Na2LiAgF6 in Fm-3m by r2SCAN => unit cell volume (40 atoms) 505.6 Å³
tetragonal BaSc₂Y in P4/mmm by r2SCAN => unit-cell volume 137.9 Å³, number of atoms in the cell 4, volume per atom 34.48 Å³
tetragonal SiWO₅ in I4mm by PET-OMat-S (machine-learned potential) => unit cell volume (Z = 2) 213.7 Å³
tetragonal InB₂N₂P in I-4m2 by LDA => unit-cell volume 124.6 Å³, number of atoms in the cell 12, volume per atom 10.38 Å³
tetragonal HfZnAl₂ in I4/mmm by SevenNet-l3i5 (machine-learned potential) => unit cell volume 137.1 Å³, number of atoms in the cell 8
orthorhombic Cd₄SSe₂Te in Pmm2 by PBEsol => unit cell volume (8 atoms) 229.0 Å³
trigonal SrHfP₂O₈ in P-3 by vdW-DF3-opt1 (remark: doubtful: this method may have relaxed the cell to another structure than the given one) => unit cell volume 160.1 Å³, number of atoms in the cell 12
tetragonal CeNiBN in P4/nmm by r2SCAN => conventional cell volume 96.64 Å³, number of formula units Z 2
ZrTaGaC in P-6m2 by r2SCAN => volume of the unit cell 123.1 Å³, number of atoms in the cell 8, volume per atom 15.39 Å³
tetragonal Co₂₁AuAl₁₇Te₂ in I4mm by r2SCAN => unit-cell volume (Z = 2) 1018 Å³
monoclinic In₃Ga₃Al₄P₆As₄ in Cm by r2SCAN => volume of the unit cell (40 atoms) 913.8 Å³, volume per atom 22.85 Å³
SrRuO3 in P63/mmc by r2SCAN => volume of the conventional unit cell 253.1 Å³, number of atoms in the cell 20
Zr3Ti3Sn2Ga in P-62m by PET-OMat-S (machine-learned potential) => unit-cell volume 183.0 Å³, number of atoms in the cell 9
Ba5Sn2Bi5 in C2/m by r2SCAN+rVV10 => volume of the unit cell 940.8 Å³, number of atoms in the cell 24
Mo2S3Se in P3m1 by PBE+D3(BJ) => unit cell volume 107.2 Å³, number of formula units Z 1, volume per atom 17.87 Å³
SrPtSi in P4/nmm by PBEsol => cell volume V (6 atoms) 137.4 Å³, volume per atom 22.91 Å³
tetragonal KNa(OH)₂ in I4/mcm by r2SCAN => unit-cell volume 283.4 Å³, number of formula units Z 4, volume per atom 11.81 Å³
hexagonal ZrIr₃B₄ in P6₃/m by r2SCAN => unit-cell volume 175.8 Å³, number of formula units Z 2
Mg2CuIn3 in Cmcm by r2SCAN => unit cell volume (24 atoms) 510.2 Å³
rhombohedral Mg₂CdZnO₄ in R3m by WC => unit-cell volume (hexagonal axes, 24 atoms) 250.5 Å³
trigonal Ge₂BiInS₅ in P3m1 by LDA => unit-cell volume 375.1 Å³, number of formula units Z 2
ReNCl4 in I4 by r2SCAN+rVV10 => volume of the conventional unit cell 268.9 Å³, number of formula units Z 2
tetragonal LaNi₂In₂B in P4/mmm by r2SCAN => cell volume 105.2 Å³, number of formula units Z 1, volume per atom 17.53 Å³
orthorhombic Fe₁₀Pd₁₇Al₃ in Cmmm by r2SCAN => unit cell volume 840.0 Å³, number of formula units Z 2